Task: estimate the r²SCAN+U result for MgNi2O4 (Cmcm) (remark: has imaginary modes; may be too low, without LO-TO splitting).
Answer: highest lattice vibrational frequency 646 1/cm

Q: What does r2SCAN meta-GGA give for AgGeF6 (P-1)?
A: The highest lattice vibrational frequency is 709 1/cm, the highest long-wavelength LO phonon frequency ω_LO is 709 1/cm, the first moment of the normalized phonon density of states is 298 1/cm, the Θ_D from the first moment of the phonon DOS is 571 K, the maximum phonon gap is 20 1/cm and the ZPE is 55.4 meV atom⁻¹.

Task: estimate the r2SCAN meta-GGA result for CaPtTeO6 (P312).
Answer: highest lattice vibrational frequency 696 1/cm, highest long-wavelength LO phonon frequency ω_LO 692 1/cm, first moment of the normalized phonon density of states 394 1/cm, Θ_D from the first moment of the phonon DOS 755 K, maximum phonon gap 130 1/cm and ZPE 73.2 meV atom⁻¹

Task: estimate the r2SCAN meta-GGA result for ferroelectric lithium metaniobate.
Answer: highest lattice vibrational frequency 889 1/cm, first moment of the normalized phonon density of states 375 1/cm, Θ_D from the first moment of the phonon DOS 719 K, maximum phonon gap 155 1/cm, ZPE 69.7 meV atom⁻¹ and specific heat at constant volume at 298 K 0.637 J/(g K)
In experiments on it, the Debye temperature is 560 K (calorimetric, approximate; same value from elastic constants).

Q: What does r2SCAN meta-GGA give for CrOSe (C2/m)?
A: The highest lattice vibrational frequency is 618 1/cm, the highest long-wavelength LO phonon frequency ω_LO is 580 1/cm, the first moment of the normalized phonon density of states is 283 1/cm, the Θ_D from the first moment of the phonon DOS is 543 K, the maximum phonon gap is 0 1/cm and the ZPE is 52.6 meV atom⁻¹.

Q: What does r²SCAN+rVV10 give for CsSm2CuSe4 (Cmcm)?
A: The highest lattice vibrational frequency is 214 1/cm, the highest long-wavelength LO phonon frequency ω_LO is 214 1/cm, the first moment of the normalized phonon density of states is 118 1/cm, the Θ_D from the first moment of the phonon DOS is 227 K, the maximum phonon gap is 0 1/cm and the ZPE is 22.0 meV atom⁻¹.

Q: What does r2SCAN meta-GGA give for LiPrO2 (P2_1/c)?
A: The highest lattice vibrational frequency is 667 1/cm, the highest long-wavelength LO phonon frequency ω_LO is 667 1/cm, the first moment of the normalized phonon density of states is 321 1/cm, the Θ_D from the first moment of the phonon DOS is 615 K, the maximum phonon gap is 17 1/cm and the ZPE is 59.6 meV atom⁻¹.

Q: What does r²SCAN+rVV10 give for Sn5Se4 (P21/c)?
A: The highest lattice vibrational frequency is 207 1/cm, the highest long-wavelength LO phonon frequency ω_LO is 207 1/cm, the first moment of the normalized phonon density of states is 107 1/cm, the Θ_D from the first moment of the phonon DOS is 205 K, the maximum phonon gap is 12 1/cm and the ZPE is 19.9 meV atom⁻¹.